First-principles data

AM05 gives TaMo2N (Cmmm) a volume of the conventional unit cell (8 atoms) of 108.3 Å³ and a volume per atom of 13.54 Å³.
MACE-MPA-0+D3(BJ) (machine-learned potential) gives Cs₂N₂TeZn₃ (P6/mmm) a volume of the conventional unit cell of 230.9 Å³, a number of formula units Z of 1 and a volume per atom of 28.86 Å³.
mBEEF gives Au₄BaPt₂ (I4/mmm) a volume of the conventional unit cell of 269.3 Å³ and a number of atoms in the cell of 14.
r2SCAN predicts that Ba2S3 (I41md) has a volume of the conventional unit cell (20 atoms) of 583.4 Å³.
PBEsol gives H₂Hf₂Pd (I4/mmm) a volume of the conventional unit cell (10 atoms) of 122.0 Å³.
PBE gives Co₅Ge₆RuZr (Cmm2) a volume of the conventional unit cell of 360.7 Å³ and a number of atoms in the cell of 26.
PBEsol gives ZrRu2Si3 (I4/mmm) a volume of the conventional unit cell (Z = 4) of 379.8 Å³ and a volume per atom of 15.83 Å³.
r2SCAN+SOC gives CGe₃Si₂ (Cm) a volume of the conventional unit cell of 209.1 Å³, a number of atoms in the cell of 12 and a volume per atom of 17.43 Å³.
PBEsol predicts that BaIn₉Ir₂ (P6/mmm) has a volume of the conventional unit cell (Z = 1) of 291.4 Å³.
rev-vdW-DF2 gives PbS (lead(II) sulfide) (Cmcm) a volume of the conventional unit cell (8 atoms) of 207.8 Å³ and a volume per atom of 25.98 Å³.
MACE-MPA-0 (machine-learned potential) gives AgLiO₄S (P6₃) a volume of the conventional unit cell (14 atoms) of 188.0 Å³ and a volume per atom of 13.43 Å³.
r2SCAN predicts that Ca2TiO3F2 (P4/nmm) has a volume of the conventional unit cell of 205.2 Å³ and a number of atoms in the cell of 16.